Computed values

According to r2SCAN, ZrLa₂CaO₆ (R-3, rhombohedral) has a mh* (ab plane) of 1.9 m_0 and a mh* along c of 2.9 m_0. At the r2SCAN+rVV10 level, Sr₃BaS₄ (Cmmm, orthorhombic) shows a mean atoms-in-molecules (AIM) charge on Ba of 1.44 e, a mean atoms-in-molecules (AIM) charge on Sr of 1.53 e and a mean atoms-in-molecules (AIM) charge on S of -1.51 e. According to PBEsol, CsRb2Ir3S6 (Cm) (+1% biaxial strain in the (001) plane) has a cell volume per atom of 21 Å^3/atom. At the HSE06 level, LaNpO4(OH)2 (P-1) shows a calculated band-gap energy of 3.2 eV. At the TM level, AgCu5 (P-3m1) shows a density of electronic states g(E) within roughly 0.2 eV on either side of the Fermi level of 0.299 states/eV per atom. At the HSE06+SOC level, positive charge carriers (holes) in IrScSi (Pnma, orthorhombic) shows a Seebeck coefficient at 600 K and a carrier concentration of 1e+18 cm⁻³ of 9 uV/K, a Seebeck coefficient at 600 K and a carrier concentration of 1e+19 cm⁻³ of 10 uV/K, a Seebeck coefficient at 600 K and a carrier concentration of 1e+20 cm⁻³ of 17 uV/K and a Seebeck coefficient at 600 K and a carrier concentration of 1e+21 cm⁻³ of 44 uV/K. According to r2SCAN, Ti₂Ca₂SrO₇ (P4₂/mnm, tetragonal) has a Vzz at the Sr nucleus of -4.11 ×10²¹ V/m², an EFG asymmetry parameter η at the Sr site of 0.60, a magnitude of CQ(Sr) of 30.3 MHz, a maximum strontium nuclear quadrupole resonance (NQR) frequency of 4.91 MHz, a Vzz at the Ca nucleus of -2.16 ×10²¹ V/m² and an EFG asymmetry parameter η at the Ca site of 0.82. At the TM level, the Pd₃Se(100) surface (Cmcm, orthorhombic) (3.8 Å thick film) shows a vacuum work function of 4.4 eV.